Simulation summary

| crystal | space group | system | functional | remark | result |
|---|---|---|---|---|---|
| LiYS$_2$ | I4$_1$/amd | neutral interstitial O, pure-element reservoirs, 32-atom supercell | PBEsol | - | defect formation energy -1.14 eV |
| Cu$_6$AsN | Fm$\bar{3}$m | - | HSE06 | doubtful: the cell and its end members may not have kept one structure | energy of mixing from Cu3N and Cu3As in the Pm-3m structure 19.10 meV/atom |
| YNi$_3$Cu$_2$ | P6/mmm | - | PBEsol | - | lowest optical phonon at the zone centre (negative if imaginary) 64.04 cm⁻¹ |
| Ba$_2$SnNbO$_6$ | Fm$\bar{3}$m | - | MACE-MPA-0 (machine-learned potential) | - | shear modulus (Hill average) 71.22 GPa; Young's modulus (Hill average) 166.6 GPa; elastic constant C11 185.7 GPa; elastic constant C12 33.07 GPa; elastic constant C44 68.02 GPa; Poisson's ratio (Hill average) 0.169 |
| Tl$_2$Hg$_2$PaI$_6$ | C2/m | - | r2SCAN+rVV10 | - | energy above hull 103 meV/atom; cohesive energy 2.69 eV/atom; density 6.35 g/cm³; formation energy with spin-orbit coupling -0.658 eV/atom |
| Li$_2$Se(110) (Fm$\bar{3}$m)/AlInP$_2$(100) (P$\bar{4}$m2) [zincblende (110)] interface | - | - | r2SCAN+rVV10 with HSE06 band edges | - | valence offset (film less substrate) -1.03 eV; conduction offset (film less substrate) 0.459 eV |
| Sr$_3$Hg$_2$ | P4/mbm | - | r2SCAN | - | mean Bader basin volume (Sr) 27.1 Å³; mean Bader basin volume (Hg) 50.3 Å³ |
| SmZn$_2$ | Imma | - | r2SCAN | - | superconducting gap without 4f moments 0.46 meV; gap spread without 4f moments 33 %; London penetration depth without 4f moments 66 nm; coherence length without 4f moments 110 nm; Sommerfeld coefficient with phonon enhancement 9.3 mJ/(K² mol of formula units); states of both spins at Fermi level 0.78 per eV per atom |